lithium dihydrogen arsenate (space group C2) by r2SCAN+D4 => unit cell volume 165.8 Å³, number of atoms in the cell 16
TiMo2Se6 (space group P-31m) by rev-vdW-DF2 => volume of the conventional unit cell 185.0 Å³, number of formula units Z 1, volume per atom 20.56 Å³
cubic antiperovskite BiCa3N by SevenNet-l3i5 (machine-learned potential) => unit-cell volume (Z = 1) 118.9 Å³, volume per atom 23.79 Å³
NaCa6GdF16 (space group Cm) by r2SCAN => cell volume 599.0 Å³, number of formula units Z 2